DFT results

With r²SCAN+rVV10, we obtain for PtGeSe in #29 a ΔH_f of -0.62 eV/atom.
Calculations on PtPdTl in C2/m with optB86b-vdW yield a density of electronic states g(E) within roughly 0.2 eV on either side of the Fermi level of 0.336 states/eV per atom.